1. Y$_{16}$InRu$_{15}$O$_{48}$ (P$\bar{1}$, #2): r²SCAN cell volume (Z = 1) 922.4 Å³
2. SrPbHf$_2$O$_6$ (P4/mmm, #123): r²SCAN unit cell volume (10 atoms) 139.0 Å³
3. ZrVSn (P4/nmm): optPBE-vdW cell volume (Z = 2) 119.0 Å³, volume per atom 19.83 Å³
4. Mo$_4$S$_2$Se$_5$Te (P3m1, #156): GFN1-xTB (tight binding) (remark: doubtful: it relaxed to a cell whose proportions differ from the given one's by over 8%) unit cell volume 230.4 Å³, number of formula units Z 1